Calculated properties

Within r²SCAN with HSE06 band edges, F on O's site in CaZn3O4 (Cm) (site 2a at 0.57 0 0.25, in the growth that favours it most) is found to have a formation energy ΔEf with the Fermi level at the center of the bandgap of -0.51 eV. Within r²SCAN with HSE06 band edges, Sb on Ge's site in CaGe2O5 (Pbam) (site 4e at 0 0 0.25, in the growth that favours it most) (remark: further charges may be stable) is found to have a formation energy ΔEf with the Fermi level at the center of the bandgap of -0.08 eV. A substitutional Al impurity at the Be site (Al_Be) in Be1 Li1 N1 (P21/c) (in the growth that favours it most) was studied in r²SCAN with HSE06 band edges, where its formation energy ΔEf with the Fermi level at the center of the bandgap equals 1.03 eV. Within r²SCAN+rVV10 with HSE06 band edges, a vacant Sr site (Va_Sr) in Al1 As3 Sr3 (Cmce) (site 8f at 0 0.17 0.15, in the growth that favours it most) (remark: further charges may be stable) is found to have a formation energy ΔEf with the Fermi level at the center of the bandgap of 1.78 eV.